Computed values

We ran r²SCAN on MoPb2 in I4/mcm and found that its volume of the unit cell (Z = 4) is 272.9 Å³.
When AlCu2InS3Se in P1 is calculated with r²SCAN, the volume of the unit cell is 163.8 Å³, the number of atoms in the cell is 8 and the volume per atom is 20.48 Å³.
When Cs2PdH4 in P42/mnm is calculated with MACE-MPA-0 (machine-learned potential), the volume of the unit cell (Z = 2) is 345.2 Å³.
When Cd6S5Te in P3m1 is calculated with Stillinger-Weber (force field), the volume of the unit cell is 314.3 Å³, the number of formula units Z is 1 and the volume per atom is 26.19 Å³.
When LiSrAuS2 in P2/c is calculated with r²SCAN, the volume of the unit cell is 227.6 Å³, the number of formula units Z is 2 and the volume per atom is 22.76 Å³.
When Bi2Hf6Ni in P-62m is calculated with PET-OMat-S (machine-learned potential), the volume of the unit cell (Z = 1) is 195.4 Å³.
We ran PBE on Hg2MgS2Se in P3m1 and found that its volume of the unit cell is 161.4 Å³ and its number of atoms in the cell is 6.
When CaCoSb2 in P4/nmm is calculated with MACE-MPA-0 (machine-learned potential), the volume of the unit cell (Z = 2) is 189.5 Å³.
We ran r2SCAN+D3(BJ)-ATM on CaO3Ti in R-3 and found that its volume of the unit cell (hexagonal axes, Z = 6) is 360.1 Å³ and its volume per atom is 12.00 Å³.
We ran PET-MAD-S 1.6 (machine-learned potential) on LiBr2F in P4/mmm and found that its volume of the unit cell (Z = 1) is 88.04 Å³.
We ran PET-OMat-S (machine-learned potential) on Ga6P5As in Pmm2 and found that its volume of the unit cell (Z = 1) is 255.9 Å³.
When As2Ga3Sb in Immm is calculated with MACE-MPA-0 (machine-learned potential), the volume of the unit cell (12 atoms) is 247.4 Å³ and the volume per atom is 20.62 Å³.
We ran r²SCAN on Y2ZrN3 in I4/mmm and found that its volume of the unit cell (12 atoms) is 163.8 Å³.
When O2Ti in I-42d is calculated with PBEsol, the volume of the unit cell is 290.4 Å³ and the number of formula units Z is 4.
We ran MS-PBEl on Al5CuRu4 in P-6m2 and found that its volume of the unit cell (10 atoms) is 138.7 Å³ and its volume per atom is 13.87 Å³.
When pyrophanite (MnO3Ti) is calculated with PBEsol, the volume of the unit cell (hexagonal axes, Z = 6) is 317.0 Å³ and the volume per atom is 10.57 Å³.
We ran r²SCAN on RbPdCd3 in Imma and found that its volume of the unit cell is 577.0 Å³ and its number of atoms in the cell is 20.
When F5PdTl2 in P4/mmm is calculated with r²SCAN, the volume of the unit cell is 151.2 Å³ and the number of formula units Z is 1.
We ran PET-MAD-S 1.6 (machine-learned potential) on Cd4S3Se2TeZn2 in P1 and found that its volume of the unit cell (12 atoms) is 309.4 Å³ and its volume per atom is 25.78 Å³.
When hcp Tl is calculated with CHGNet 0.3.0 (machine-learned potential), the volume of the unit cell (2 atoms) is 63.08 Å³.
We ran HSE06 on chalcopyrite GeSb2Zn in I-42d and found that its volume of the unit cell (Z = 4) is 456.1 Å³.
When Ge2IrNi3Si2 in Pm is calculated with PET-OMat-S (machine-learned potential), the volume of the unit cell is 217.2 Å³ and the number of atoms in the cell is 16.
We ran PET-OMat-S (machine-learned potential) on Co3CuZr8 in C222 and found that its volume of the unit cell (24 atoms) is 445.5 Å³ and its volume per atom is 18.56 Å³.
When Na3Np2S6Ti in C2/m is calculated with r²SCAN, the volume of the unit cell (24 atoms) is 534.2 Å³.